We ran r2SCAN on rhombohedral Hf3Pd4 (space group No. 148) and found that its resistivity times mean free path along worst axis is 23.7 ×10⁻¹⁶ Ω m².
When orthorhombic Sr2PtAu3 (space group No. 25) is calculated with r2SCAN, the resistivity times mean free path along worst axis is 36.3 ×10⁻¹⁶ Ω m².